Compound & Symmetry & System & Method & Remark & no-phonon line energy for electron trapping by the defect in charge state +2 [eV] & d$_{FC}$ (electron capture, initial charge state +2) [eV] & Mean phonon energy ħω for electron capture at q = +2 [meV] & Lower bound to the Huang-Rhys S factor for electron capture at a centre in charge state +2 & Classical barrier height E$_b$ for radiationless electron capture at defect charge +2 [eV] & Free-to-bound emission peak (radiative electron capture, initial q = +2) [eV] \\
\hline
CsNaTe & P4/nmm & Te vacancy & r2SCAN+rVV10 with HSE06 band edges & further charges may be stable & 1.87 & 0.48 & 15 & 31.8 & 1.02 & 1.39 \\